Calculated properties

rVV10+SOC predicts that O (space group Cmme, no. 67) has an energy relative to the C2/m phase of -79.13 meV/atom.

LDA gives Sb1 Se2 (space group Pa-3, no. 205) (remark: doubtful: it includes the strain energy of another functional's geometry) an energy relative to the C2/m phase of 166.9 meV/atom.